Computed values

Calculations on silver platinum oxide (AgPtO2) (P2/m) (at 300 kelvin) with r²SCAN yield a phononic part of the thermal conductivity of 9.5 W/m·K, a kL (no isotope scattering) of 9.6 W/m·K, a polycrystalline lattice thermal conductivity (100 nm grain size) of 7.5 W/m·K, a phonon thermal diffusivity of 3.9 mm²/s, an isochoric heat capacity Cv of 2.41 MJ/(m³ K) and an anharmonic phonon line width in % of frequency (heat-capacity-weighted average) of 3.9.